When TiMoN3 [C2/m, no. 12] is calculated with r²SCAN, the total magnetization is 0.00 μB per formula unit.